| crystal | space group | theory | remark | result |
|---|---|---|---|---|
| OsLi3O4 | #12 | N12 | not the ground state | net moment 2.09 μB/formula unit |
| AlIn3AuPt | #129 | r2SCAN meta-GGA | - | total spin moment 0.00 μB/formula unit |
| In2Co3O2 | #166 | r2SCAN meta-GGA | another spin order may be lower | total magnetic moment per formula unit 0.85 μB |
| Co6Ir | #63 | r2SCAN meta-GGA | another spin order may be lower | magnetic moment 12.02 μB per formula unit |
| Ta3FeN6 | #2 | r2SCAN meta-GGA | - | total magnetic moment per formula unit 0.00 μB |
| Rb2NaLuCl6 | Fm-3m | DFT (PBE) | - | magnetic moment 0.00 μB per formula unit |
| Li5Ni3N3 | P-62m | r2SCAN meta-GGA | - | net moment 0.00 μB per formula unit |
| GaCuU | #194 | HSE06 hybrid DFT | other calculations of this phase find no net moment | total spin moment 2.74 μB/formula unit |
| Pt2Fe5Pd3 | P2/m | optB86b-vdW | another spin order may be lower | magnetic moment per formula unit 15.88 μB |
| TiAg2Cs2Se4 | #132 | DFT (PBE) | - | total spin moment 0.00 μB per formula unit |
| ZnCoO2 | #156 | PW91 | not the ground state | magnetic moment per formula unit 2.87 μB |
| PbCuAs | #129 | r2SCAN meta-GGA | - | net moment 0.00 μB/formula unit |
| NiCoTe2O6 | #4 | r2SCAN+U | - | magnetic moment 1.0 μB per formula unit |
| Nb2CuO6 | #2 | r2SCAN meta-GGA | - | magnetic moment per formula unit 0.00 μB |
| NbSi | Cmcm | r2SCAN meta-GGA | - | total spin moment 0.00 μB per formula unit |
| NiPbCl4 | #12 | rev-vdW-DF2 | another spin order may be lower | magnetic moment 2.00 μB per formula unit |
| FeBa3C4 | #2 | DFT (PBEsol) | another spin order may be lower | total magnetic moment per formula unit 0.95 μB |
| GaIrO3 | R-3 | r2SCAN meta-GGA | - | net magnetic moment 0.00 μB/formula unit |
| K3TiCl6 | R-3 | DFT-LDA | another spin order may be lower | total magnetic moment per formula unit 1.0 μB |
| Nb6InBi | Pm-3 | r2SCAN+rVV10 | - | total spin moment per formula unit 0.73 μB |
| Bi2SrTe4 | #166 | r2SCAN+rVV10 | - | magnetic moment 0.00 μB/formula unit |
| eta-Hf3N2 | #166 | r2SCAN meta-GGA | - | net magnetic moment per formula unit 0.00 μB |
| Hg3CoTi4 | #123 | HSE12 | another spin order may be lower | magnetic moment per formula unit 5.37 μB |
| Os2Rb2O9 | #12 | r2SCAN meta-GGA | - | net moment 0.00 μB per formula unit |
| GdInO2 | P-3m1 | r2SCAN meta-GGA | the magnetic order is undecided | magnetic moment 0.7 μB/formula unit |
| NaVO3 | I41 | r2SCAN+U | - | total spin moment 0.00 μB/formula unit |
| LiMn3S4 | I-42m | r2SCAN meta-GGA | - | total spin moment per formula unit 0.00 μB |
| Ba3Cr2WO9 | P63/mmc | r2SCAN+U | - | total spin moment per formula unit 0.00 μB |
| Tc2NbTa | #225 | r2SCAN meta-GGA | - | net moment 0.00 μB per formula unit |
| CaReF6 | R-3 | HSEsol | other calculations of this phase find no net moment | total magnetic moment per formula unit 3.00 μB |
| AgDyS2 | #164 | vdW-DF3-opt2 | 4f moments left out | total magnetic moment 0.00 μB/formula unit |
| GdTlNa2O4 | #69 | r2SCAN meta-GGA | - | net magnetic moment 0.00 μB/formula unit |